Simulation summary

| crystal | symmetry | system | theory | remark | result |
|---|---|---|---|---|---|
| GaTeCl | Pnnm | interstitial Cl | DD-RSH-CAM | - | (+1/−1) thermodynamic transition level above the valence band edge 1.61 eV; (+1/−1) thermodynamic transition level below the conduction band edge 1.99 eV |
| orthorhombic barium carbonate | Pnma | F dopant on an O site, on the 8d position, fractional coordinates 0.08, 0.04, 0.82 | DFT-HSE06 | - | (+1/0) thermodynamic transition level above the valence band edge 3.62 eV; (+1/0) thermodynamic transition level below the conduction band edge 2.65 eV; (0/−1) thermodynamic transition level above the valence band edge 3.65 eV; (0/−1) thermodynamic transition level below the conduction band edge 2.62 eV |
| Tb3WO6(BO3) | P63 | Nb dopant on a W site | r²SCAN with HSE06 band edges | further charges may be stable; 4f levels left out | (+1/−1) thermodynamic transition level above the valence band edge 1.25 eV; (+1/−1) thermodynamic transition level below the conduction band edge 3.61 eV |
| V2Te2O9 | P21/c | Mo dopant on a vanadium site, on the 4e position, fractional coordinates -0.0, 0.25, 0.04 | DFT-HSE06 | further charges may be stable | (+1/0) thermodynamic transition level above the valence band edge 2.04 eV; (+1/0) thermodynamic transition level below the conduction band edge 1.19 eV |
| Ca2B6O11 (dicalcium hexaborate) | P21/c | O-site vacancy, on the 4e position, fractional coordinates 0.07, 0.2, 0.15 | DD-RSH-CAM | - | (+2/0) thermodynamic transition level above the valence band edge 5.80 eV; (+2/0) thermodynamic transition level below the conduction band edge 4.16 eV |
| BaAg2S2 | P-3m1 | native Ag interstitial | DD-RSH-CAM | - | (+1/0) thermodynamic transition level above the valence band edge 2.40 eV; (+1/0) thermodynamic transition level below the conduction band edge 0.01 eV |
| molybdic anhydride-II | - | O-site vacancy, on the 2e position, fractional coordinates 0.6, 0.25, 0.18 | r²SCAN+rVV10 with HSE06 band edges | further charges may be stable | (+2/+1) thermodynamic transition level above the valence band edge 2.04 eV; (+2/+1) thermodynamic transition level below the conduction band edge 1.24 eV |
| β-Ga2O3 | C2/m | N on O's site next to N on O's site | DFT-HSE06 | - | (+3/+2) thermodynamic transition level above the valence band edge 1.55 eV; (+3/+2) thermodynamic transition level below the conduction band edge 2.64 eV; (+2/0) thermodynamic transition level above the valence band edge 1.87 eV; (+2/0) thermodynamic transition level below the conduction band edge 2.31 eV; (0/−2) thermodynamic transition level above the valence band edge 3.67 eV; (0/−2) thermodynamic transition level below the conduction band edge 0.52 eV |
| BaYAgSe3 | Cmcm | Zr dopant on an Y site | DFT-HSE06 | further charges may be stable | (+1/0) thermodynamic transition level above the valence band edge 1.53 eV; (+1/0) thermodynamic transition level below the conduction band edge 0.55 eV |
| α-trisilicon tetranitride | - | C dopant on a N site, site at 0 0 0.29, multiplicity 2, Wyckoff letter a | r²SCAN with HSE06 band edges | - | (+1/0) thermodynamic transition level above the valence band edge 1.28 eV; (+1/0) thermodynamic transition level below the conduction band edge 4.85 eV; (0/−1) thermodynamic transition level above the valence band edge 2.72 eV; (0/−1) thermodynamic transition level below the conduction band edge 3.41 eV |
| RuP3 | P-1 | interstitial H atom | r²SCAN with HSE06 band edges | - | (+1/−1) thermodynamic transition level above the valence band edge 1.68 eV; (+1/−1) thermodynamic transition level below the conduction band edge 0.25 eV |
| α-quartz germanium(IV) oxide | - | Ge-site vacancy next to an interstitial H atom | DFT-r2SCAN | v_Ge–H_i(+1) can rearrange into a lower defect; v_Ge–H_i can rearrange into a lower defect | (+1/0) thermodynamic transition level above the valence band edge 1.38 eV |